Calculated properties

| crystal | symmetry | case | method | result |
|---|---|---|---|---|
| Fr₂KBiF₆ (francium potassium bismuth fluoride) | Fm-3m | - | r2SCAN shifted to the HSE06 gap+SOC | refractive index at long wavelengths 1.61; electronic permittivity 2.58; refractive index at 589 nm 1.63; Abbe number 41; onset of direct absorption at 1 per μm 5.44 eV; calculated onset above band gap 0.11 eV |
| SrTh(PO₄)₂ | C2 | - | r2SCAN | electron mass (along b) 7.5 m_e; electron mass (along a) 26 m_e |
| CaZrO₃ (calcium zirconium oxide) | Cmcm | (010)-oriented surface, 15.5 Å film | HSE06 | surface electron affinity 1.14 eV |
| ZrInBi intermetallic | P4/nmm | - | r2SCAN+rVV10 | band centre from the Fermi level (filled shells, Bi 6s) -11.05 eV; electrons per atom (filled shells, Bi 6p) 3.4; band centre from the Fermi level (filled shells, Bi 6p) -2.71 eV |
| WMo2Te4S2 | P3m1 | - | r2SCAN+rVV10 | states at the Fermi level 0.059 per eV per atom |
| LiCa3SbO6 | R-3c | holes | HSE06+SOC | Seebeck coefficient at 600 K (doping 1e+18 per cm³) 835 μV/K; Seebeck coefficient at 600 K (doping 1e+19 per cm³) 637 μV/K; Seebeck coefficient at 600 K (doping 1e+20 per cm³) 439 μV/K; Seebeck coefficient at 600 K (doping 1e+21 per cm³) 242 μV/K |
| κ-Hf₉W₄Co | - | - | r2SCAN | elastic constant (C11) 228 GPa; elastic constant (C12) 110 GPa; elastic constant (C13) 114 GPa; elastic constant (C33) 254 GPa; elastic constant (C44) 60.3 GPa |
| LaPd2Si3 | I4/mmm | - | r2SCAN | electrons per atom (filled shells, Si 3p) 2.8; band centre from the Fermi level (filled shells, Si 3p) -3.37 eV |
| Cu₅AgAu₄ intermetallic | Pmmm | - | r2SCAN | states at Fermi level with spin-orbit coupling 0.29 per eV per atom |
| BaCuGa₆ intermetallic | P4/mmm | - | r2SCAN | wavelength (dip in reflectance) 630 nm; reflectance (dip in reflectance) 56 % |
| Cr₂MoVN₄ (chromium molybdenum vanadium nitride) | P3m1 | +2.4% biaxial strain in the (0001) plane | HSE06 | volume 8.8 Å³/atom |
| K₃Al₂As₃ (potassium aluminum arsenide) | P2₁/m | interstitial aluminum | r2SCAN+rVV10 with HSE06 band edges | transition level above valence band (+3/+2) 0.19 eV; transition level below conduction band (+3/+2) 1.90 eV; transition level above valence band (+2/+1) 0.52 eV; transition level below conduction band (+2/+1) 1.57 eV; transition level above valence band (+1/0) 1.22 eV; transition level below conduction band (+1/0) 0.86 eV |